Computed values

Q: What does PBEsol give for AlB2-type ScB2 in P6/mmm?
A: The elastic constant C33 is 385.1 GPa, the elastic constant C44 is 194.5 GPa, the Poisson's ratio (Hill average) is 0.121, the longitudinal speed of sound in a polycrystal is 11.23 km/s, the transverse speed of sound in a polycrystal is 7.369 km/s and the elastic Debye temperature is 1121 K.
Experiment gives ScB2 (P6/mmm) a Debye temperature of 790 K (AlB2 type, calorimetric, corrected value from low-temperature heat capacity).

Q: What does HSEsol give for rock-salt BaTe in Fm-3m?
A: The calculated band gap is 2.2 eV.

Task: estimate the r2SCAN result for CsCl-type cobalt aluminide (uniaxially strained by +0.75% along [110]).
Answer: lowest optical phonon at the zone centre (negative if imaginary) 339.4 cm⁻¹

Q: What does PBEsol give for tetragonal YZrSb in I4/mmm?
A: The energy of formation is -0.9 eV/atom.

Task: estimate the PBE+D3(BJ) result for a 2D form of orthorhombic stannous oxide in Pmn21 (3 layers thick).
Answer: cleavage energy 0.4 J/m2

Task: estimate the r2SCAN+rVV10 result for tetragonal Sc2Mo3Si3 in I4/m.
Answer: energy of formation -0.6 eV/atom

Q: What does r2SCAN give for monoclinic TmScTeS2 in C2/m?
A: The volume is 27 Å³/atom.

Task: estimate the r2SCAN result for SrCu2Be3 in P6/mmm.
Answer: net moment 0.1 μB/atom

Q: What does PBE give for orthorhombic VCr2Si6 in Immm?
A: The density is 4.88 g/cm³, the energy above competing phases is 26 meV/atom, the cohesive energy is 4.93 eV/atom and the states at Fermi level is 0.41 per eV per atom.

Task: estimate the r2SCAN+D4 result for NSe2Br3 in P21/m.
Answer: density 4.04 g/cm³ and energy above competing phases 261 meV/atom

Task: estimate the PBEsol result for trigonal ordered Hg0.5Zn0.5S in P3m1.
Answer: volume 22 Å³/atom

Task: estimate the r2SCAN, static, by perturbation theory result for CaMgTi2O6 in R3.
Answer: powder-averaged static d 11.93 pm/V and largest static d for like polarisations 21.94 pm/V